Calculated properties

With r2SCAN, we obtain for orthorhombic Cu3Te (Pmmn) a volume of the conventional unit cell of 137.1 Å³ and a number of formula units Z of 2.